Computed values

Sr₉As₄S₁₅ (#160)
functional: r²SCAN+rVV10 and r²SCAN
wavenumber ν̃ of the most intense IR line: 202 1/cm
integrated IR intensity (strongest peak): 1683 km/mol
summed IR intensity ΣI_IR: 8264 km/mol
highest LO frequency of the IR-active modes: 372 1/cm

La4P3Cl (Cmmm)
functional: r²SCAN+rVV10
principal EFG component Vzz at the Cl site: 0.76 ×10²¹ V/m²
(Vxx − Vyy)/Vzz at the Cl site: 0.57
magnitude of e²qQ/h at the Cl site: 1.50 MHz
highest NQR transition frequency for Cl: 0.792 MHz